DFT results

r²SCAN run on LaNi2P2 in I4/mmm finished: band center ε_3p − EF of occupied P states = -4.28 eV
B3LYP run on K2Mg(CO3)2 in R-3m finished: stiffness matrix element C33 = 53.7 GPa, stiffness matrix element C44 = 14.3 GPa, stiffness matrix element C66 = 52.2 GPa
HSE run on Pb4HgTe5 in I4/mmm (remark: doubtful: it includes the strain energy of another functional's geometry) finished: ΔEf = -0.36 eV atom⁻¹
r²SCAN+U run on CoFeAlO4 in P41 finished: effective valence band density of states (300 K) = 3.1e+19 per cm³, VB1–VB2 splitting in the spin channel of the VBM = 0.10 eV, ΔE to VB top of opposite spin = 0.25 eV
r²SCAN run on Na3CeY2S6 in C2/m finished: local magnetic moment on Ce = 0.99 Bohr magnetons
r²SCAN+rVV10 run on TlSbP2S6 in P21 finished: heat capacity per unit mass at constant volume and 298 K = 0.373 J g⁻¹ K⁻¹
r²SCAN+U run on BaVMoO6 in C2 finished: ⟨μ_spin(V)⟩ including induced moments = 1 Bohr magnetons
Boltzmann equation in r²SCAN run on CuBe2GaTe4 in I-42m finished: relative coherence contribution to the lattice thermal conductivity at 300 K (BTE, r2SCAN) = 0.39 %, maximum-to-minimum directional phonon thermal conductivity ratio at 300 K from the r²SCAN functional = 1.19, κ_lat along the lowest-conductivity axis (T = 300 K, r²SCAN) = 17.51 W/m-K, mean fractional phonon linewidth ⟨Γ/ω⟩ at T = 300 K from r²SCAN = 0.7 %, direction-averaged lattice contribution to the thermal conductivity at 300 K from Boltzmann transport theory at the r2SCAN level = 19.70 W/m-K